Computed values

Crystal; Symmetry; Theory; Formation energy relative to the convex hull [meV/atom]; Atomisation energy per atom [eV per atom]; N(EF) [per eV per atom]; Sommerfeld constant without mass enhancement [mJ/(mol K²)]; Mass density [g/cm³]
tetragonal Zn2RuMn; I4/mmm, No. 139; r2SCAN; 0.0; 3.30; 0.33; 3.16; 8.71